1. Ga0.125Al0.875P/Al0.5Ga0.5As0.0625P0.9375, strained to GaP (001): HSE06 + spin-orbit coupling conduction-band edge of Al0.5Ga0.5As0.0625P0.9375 above that of Ga0.125Al0.875P 0.226 eV, valence-band edge of Ga0.125Al0.875P above that of Al0.5Ga0.5As0.0625P0.9375 -0.280 eV, computed band gap E_g of Ga0.125Al0.875P 2.203 eV, computed band gap E_g of Al0.5Ga0.5As0.0625P0.9375 2.148 eV
2. orthorhombic CsLiHgS2 (Cmme), sulfur self-interstitial (S_{i}): r²SCAN+rVV10 with HSE06 band edges E_ZPL (hole capture, initial charge -2) 2.58 eV, lattice relaxation energy for hole capture by the -2 charge state 0.84 eV, emission peak energy for radiative hole capture in charge state -2 1.74 eV, emission FWHM at 300 K for hole capture in charge state -2 0.51 eV